## ordered Ge0.2Si0.8C in Imm2
r²SCAN results
lowest optical phonon at the zone centre (negative if imaginary): 199.3 cm⁻¹
mean linear thermal expansion coefficient at 300 K: 2.452 10⁻⁶/K
mean Grüneisen parameter at 300 K: 0.741
heat capacity at constant pressure at 300 K: 27.92 J/(mol K)
entropy at 298.15 K: 18.932 J/(mol K)

## stoichiometric CoSb
r²SCAN results
volume change on forming from the elements: -17.4 %
heat of formation: -8.00 kJ/mol
energy above competing phases: 11.2 kJ/mol
Young's modulus: 147 GPa
bulk modulus: 100 GPa
shear modulus: 59 GPa